First-principles data

FeAl [Pm-3m] was studied in optB88-vdW, where its unit cell volume (2 atoms) equals 23.54 Å³. GeSi2N4 [P21/m] was studied in PET-OMAD-S+D3(BJ) (machine-learned potential), where its unit cell volume equals 153.2 Å³, its number of atoms in the cell equals 14 and its volume per atom equals 10.94 Å³. Within r²SCAN, W2IrCo2Si4 [P3m1] is found to have a unit cell volume (Z = 1) of 131.0 Å³. Within HSE06, Sc2InGaN4 [Ima2] is found to have a unit cell volume of 445.1 Å³ and a number of formula units Z of 4. Within r2SCAN+U+rVV10, Mn4AsCl5 [P2/m] is found to have a unit cell volume of 565.8 Å³, a number of formula units Z of 2 and a volume per atom of 28.29 Å³. Within LDA, SiIn [I-4m2] is found to have a unit cell volume (Z = 2) of 80.70 Å³. Mg3Ag6In [P21/m] was studied in r²SCAN, where its unit cell volume equals 362.6 Å³ and its number of atoms in the cell equals 20. Ce5Ru19P12 [P-62m] was studied in r²SCAN, where its unit cell volume equals 539.6 Å³ and its number of formula units Z equals 1. Within r²SCAN, Sn2GeSi7 [Imm2] is found to have a unit cell volume of 458.9 Å³ and a number of formula units Z of 2. Within MACE-MPA-0 (machine-learned potential), RhCo [Fd-3m] is found to have a unit cell volume (Z = 16) of 416.3 Å³. Within r²SCAN, Li3SrCaPN4 [P21] is found to have a unit cell volume of 243.0 Å³, a number of formula units Z of 2 and a volume per atom of 12.15 Å³. Within SevenNet-l3i5 (machine-learned potential), KCuI3 [P63/mmc] is found to have a unit cell volume of 359.7 Å³ and a number of formula units Z of 2.